## Al1 Ga1 Lu1 O6 Sc1 in R3
GGA-PBE results
cell volume V (hexagonal axes, 30 atoms): 325.1 Å³